DFT results

Formula & Theory & Remark & Total thermal conductivity κ at 300 K [W/(m K)] & Electronic part of the thermal conductivity (κ$_{el}$) at 300 K [W/(m K)] & Phononic thermal conductivity k$_{ph}$ at 300 K [W/(m K)] \\
\hline
a-Zr$_{0.66}$Pd$_{0.21}$N$_{0.13}$ & r2SCAN & a learned potential made the glass; this method failed its lab check & 4.33 & 3.83 & 0.50 \\